At the r²SCAN level, Ta2CuSi (space group Amm2) shows a volume of 15 Å^3/atom.